r2SCAN+rVV10 gives trigonal CaI₂(0001) on an A-type Nd₂O₃(0001) substrate an interface separation energy of 0.23 J/m^2, a shortest film–substrate distance of 3.43 Å and a dipole potential step across the interface of -0.27 eV.